Computed values

Task: estimate the PBEsol + SOC result for Hf2V3Ni (R-3m).
Answer: superconducting gap parameter Δ 0.30 meV, superconducting gap spread 39 %, London penetration depth λ_L 79 nm, coherence length in the superconducting state 110 nm, phonon-enhanced Sommerfeld coefficient 20 mJ/(K² mol of formula units) and density of states at the Fermi level for both spins 0.94 per eV per atom

Task: estimate the r2SCAN result for the NaSc(HPO4)2 (010) surface (Cc) (outermost layer HO, subsurface 2 O, O, H, a half-occupied layer of P, PO, O and HO).
Answer: position of filled surface states above the valence band edge 0.84 eV and mean tensile surface stress (τ_11 + τ_22)/2 0.7 N/m

Task: estimate the r2SCAN+rVV10 result for I4/mcm Fe2B(101) on a Pm-3m TlBr(110) substrate.
Answer: shortest interfacial contact distance 2.50 Å and dipole potential step across the interface 0.149 eV

Q: What does r2SCAN give for YNiIr2B (P4/mmm)?
A: The Bader partial charge averaged over Y sites is 1.78 e, the Bader partial charge averaged over Ni sites is -0.01 e, the Bader partial charge averaged over Ir sites is -0.83 e and the Bader partial charge averaged over B sites is -0.12 e.

Task: estimate the r2SCAN+rVV10 result for Rb2TiSeS2 (P-1).
Answer: DOS effective mass m_d* of the conduction band 11 m₀, effective density of states for electrons at T = 300 K 9.8e+20 cm^-3, E_CB2 − E_CB1 0.78 eV, m_h* 5.1 m₀, hole DOS mass m_dh 8.5 m₀ and 300 K effective density of valence-band states N_V 6.2e+20 cm^-3

Task: estimate the r2SCAN+rVV10 with HSE06 band edges result for the Li_Sr defect in SrZn2Sb2 (P-3m1).
Answer: ε(0/-) − E_v 0.01 eV and E_c − ε(0/-) 0.36 eV

Q: What does r2SCAN+DMFT at 600 K with a fixed double counting give for Co2PtCu2 (P4/mmm)?
A: The share of the density of states projected onto magnetic ions at the poorer gap edge in dynamical mean-field theory (0 if there is no gap or a wide band sets it) is 0.00 %.

Task: estimate the r2SCAN result for Nd3BeCrS7 (P6_3) (at 600 kelvin).
Answer: frequency at 50% cumulative lattice thermal conductivity for 100 nm grains 46 cm-1 and frequency at 90% cumulative lattice thermal conductivity for 100 nm grains 173 cm-1

Q: What does r2SCAN give for GdCuZn2 (Cmcm)?
A: The Gd 5d orbital occupancy per atom is 2.8, the mean energy of the filled gadolinium 5d states measured from the Fermi level is -2.29 eV, the Gd 4f orbital occupancy per atom is 7.1, the mean energy of the filled gadolinium 4f states measured from the Fermi level is -5.33 eV, the Cu 3d orbital occupancy per atom is 9.7 and the mean energy of the filled copper 3d states measured from the Fermi level is -3.36 eV.

Q: What does r2SCAN give for HfCu6Al (Pmm2)?
A: The V_zz(Hf) is 3.98 ×10²¹ V/m², the η_Q(Hf) is 0.54, the magnitude of e²qQ/h at the Hf site is 324 MHz, the maximum hafnium nuclear quadrupole resonance (NQR) frequency is 67.4 MHz, the V_zz(Al) is -0.14 ×10²¹ V/m² and the η_Q(Al) is 0.96.

Q: What does r2SCAN+rVV10 give for InTe2 (C2/m)?
A: The Bader partial charge averaged over In sites is 0.84 e and the Bader partial charge averaged over Te sites is -0.42 e.

Q: What does r2SCAN give for the NiFe(PO4)2 (01-12) surface (R3) (outermost layer 2 O, subsurface O)?
A: The work function is 8.0 eV.

Task: estimate the r2SCAN result for CaLa2S4 (I-42d).
Answer: n_o 2.570 and refractive index for light polarized along the c axis 2.584
Experiment gives CaLa2S4 (I-43d) a refractive index of 2.6 (single crystal, long-wavelength electronic limit n_inf, extrapolated).

Task: estimate the r2SCAN result for Ca3Pd2Sn3 (C2/m).
Answer: V_zz(Pd) 14.5 ×10²¹ V/m², η_Q(Pd) 0.49, magnitude of e²qQ/h at the Pd site 232 MHz and maximum palladium nuclear quadrupole resonance (NQR) frequency 66.7 MHz

Q: What does r2SCAN shifted to the HSE06 gap give for Sr4Mg3F14 (P-62m)?
A: The long-wavelength refractive index is 1.45, the electronic contribution to the dielectric constant is 2.11, the refractive index n (λ = 589 nm) is 1.46, the birefringence in the long-wavelength limit is 0.005, the optical birefringence at 589 nm is 0.005 and the V-number is 110.

Q: What does SevenNet-0 (machine-learned potential) give for Heusler TaCo2Al (ε_biax = -0.75% in the (001) plane)?
A: The atomic volume is 13 Å³ per atom.

Task: estimate the r2SCAN+rVV10 result for BaPtBiSb (Cmcm).
Answer: magnitude of e²qQ/h at the Bi site 354 MHz, maximum bismuth nuclear quadrupole resonance (NQR) frequency 59.0 MHz, V_zz(Sb) 33.5 ×10²¹ V/m², η_Q(Sb) 0.68, magnitude of e²qQ/h at the Sb site 440 MHz and maximum antimony nuclear quadrupole resonance (NQR) frequency 123 MHz

Task: estimate the PET-MAD-S 1.6 (machine-learned potential) result for Mo6CuAl (Pm-3).
Answer: lowest zone-center optical phonon frequency (negative if imaginary) 141.3 cm-1

Task: estimate the r2SCAN result for DyCo2B2 (I4/mmm).
Answer: upper limit of the phonon spectrum 639 cm-1, mean phonon frequency 343 cm-1, Debye temperature from the first moment of the phonon density of states 659 K, maximum phonon gap 87 cm-1, zero-point vibrational energy (ZPVE) 63.9 meV/atom and c_v at 298 K 0.320 J g⁻¹ K⁻¹

Q: What does N12 give for K2MnI6 (Fm-3m)?
A: The magnetization M is 0.3 Bohr magnetons per atom.

Q: What does PET-OMat-S (machine-learned potential) give for LaPtSi2 (Cmcm)?
A: The formation energy per atom is -1.0 eV per atom.

Q: What does r2SCAN+U give for distorted infinite-layer CaFeO2?
A: The magnetization M is 0.0 Bohr magnetons per atom.

Q: What does r2SCAN give for Ba4CuInBi4 (Amm2)?
A: The formation energy per atom is -0.9 eV per atom.

Task: estimate the r2SCAN result for Ti5Co (P6_3/mmc).
Answer: real part of the dielectric function at 633 nm -2.6 and imaginary part of the dielectric function at 633 nm 21